{"compound": "Fe₅Ni", "space_group": "C2/m", "system": "(010)-oriented surface, t_film = 7.3 Å", "method": "HSE06", "remark": "not the ground state", "spin polarization near E_F [%]": -35.60, "largest on-site spin moment [μB]": 3.238}
{"compound": "Ba₄CaTe₅", "space_group": "R3̄m", "method": "r2SCAN+rVV10", "bulk modulus B_0 [GPa]": 34}
{"compound": "Ba₂Mg₁₂Ge₇", "space_group": "P3̄", "method": "r2SCAN + SOC", "r2SCAN gap with SOC [eV]": 0.31}
{"compound": "CsNa4Au3F12", "space_group": "Im-3", "method": "r2SCAN", "formation energy from the elements [eV/atom]": -2.08}
{"compound": "CoPd₂Au₂", "space_group": "I4/mmm", "method": "r2SCAN", "remark": "the magnetic order is undecided", "maximum on-site magnetic moment [μB]": 2.30, "magnetisation μ_0M [T]": 0.00, "magnitude of the spin polarisation of the Fermi-level density of states [%]": 0.00, "E(lowest non-FM order) − E(FM) [meV per magnetic atom]": -3}
{"compound": "NiRuGaAl", "space_group": "Pmmm", "method": "r2SCAN", "interband imaginary permittivity ε″ at 0.5 eV": 15, "interband imaginary permittivity ε″ at 0.75 eV": 17, "interband imaginary permittivity ε″ at 1 eV": 18, "interband imaginary permittivity ε″ at 1.25 eV": 21, "interband imaginary permittivity ε″ at 1.5 eV": 24, "interband imaginary permittivity ε″ at 2 eV": 19}
{"compound": "CoP3", "space_group": "Im-3", "system": "electrons", "method": "r2SCAN + SOC", "remark": "The undoped crystal's own electrons and holes change the coefficient by 10 μV/K or more up to 10²⁰ per cm³ at 300 K, up to 10²¹ at 600 K and up to 10²¹ at 900 K, and the second set's often at heavier doping and lower temperature too. Those values, of which some even have their sign reversed, hang on the overlap, and on giving electrons and holes the same relaxation time. r2SCAN can close a real gap. HSE06 gives these bands a gap of 0.17 eV", "thermopower at 600 K for a doping level of 1e+18 cm⁻³ [μV K⁻¹]": 7, "thermopower at 600 K for a doping level of 1e+19 cm⁻³ [μV K⁻¹]": -5, "thermopower at 600 K for a doping level of 1e+20 cm⁻³ [μV K⁻¹]": -101, "thermopower at 600 K for a doping level of 1e+21 cm⁻³ [μV K⁻¹]": -154}
{"compound": "bilayer CdI₂O₆", "method": "r2SCAN+rVV10", "remark": "this method failed a lab check: normal stiffness", "normal stiffness [GPa/nm]": 106.5}
{"compound": "YAuOS", "space_group": "Cmme", "method": "r2SCAN", "formation energy from the elements [eV/atom]": -2.18}
{"compound": "IrPd₂In₃", "space_group": "Cmmm", "method": "r2SCAN", "plasma frequency [eV]": 5.02, "√⟨v_F²⟩ [×10⁵ m/s]": 6.21, "ρλ [×10⁻¹⁶ Ω m²]": 13.4, "lowest Drude plasma frequency [eV]": 4.58, "largest intraband plasma frequency [eV]": 5.57, "product of resistivity and electron mean free path along the most favourable axis [×10⁻¹⁶ Ω m²]": 11.1}
{"compound": "C₉H₁₄O₂", "space_group": "P2₁", "method": "r2SCAN+rVV10", "effective mass of electrons along the crystallographic b axis [m_e]": 3.0, "m_e* (2° from [100]) [m_e]": 15}
{"compound": "Se₂S", "space_group": "P1", "method": "r2SCAN + SOC", "r2SCAN gap with SOC [eV]": 1.67}